DFT (r2SCAN) run on Lu₂SnC MAX phase finished: total magnetic moment = 0.00 μB/formula unit
DFT (r2SCAN) run on Mn2Ni2Co in Cm (remark: another spin order may be lower) finished: total magnetic moment = 6.52 μB/formula unit